DFT results

## Cd₄BeSe₅ (I4̄, #82), hydrogen interstitial (Hᵢ)
r²SCAN+rVV10 with HSE06 band edges results
E(−/+) - E_VBM: 1.55 eV
E_CBM - E(−/+): 0.42 eV

## h-boron nitride, arsenic incorporated on the nitrogen sublattice (As_N)
DD-RSH-CAM results
remark: further charges may be stable
E(2−/−) - E_VBM: 6.40 eV
E_CBM - E(2−/−): 0.34 eV

## 3C-carborundum (F4̄3m, #216), silicon vacancy (V_Si)
DFT-r2SCAN results
remark: v_Si(+1) can rearrange into a lower defect; v_Si can rearrange into a lower defect
E(0/+) - E_VBM: -0.09 eV

## Mg3ZnO4 (P-43m), Al on Zn's site
r²SCAN with HSE06 band edges results
remark: further charges may be stable
E(0/+) - E_VBM: 4.33 eV
donor ionization energy (0/+): 0.12 eV